r2SCANh predicts that CuAu-ordered GaAlAs2 (P-4m2) has a cell volume (4 atoms) of 90.76 Å³. r²SCAN predicts that the Ag-In compound Ag3In (Pmmn) has a cell volume of 147.1 Å³ and a number of atoms in the cell of 8. r2SCAN+rVV10 predicts that the Sc-Ni-Zn-Bi compound ScNiZn3Bi4 (Pm) has a cell volume (Z = 8) of 1679 Å³ and a volume per atom of 23.32 Å³. r2SCAN+D3(BJ) predicts that ZrSrSi2O7 (C2) has a cell volume of 281.7 Å³, a number of formula units Z of 2 and a volume per atom of 12.81 Å³.